1. monoclinic CoVO4 (cobalt vanadium oxide) in C2/m: PET-OMat-S (machine-learned potential) volume of the conventional unit cell (Z = 4) 264.0 Å³, volume per atom 11.00 Å³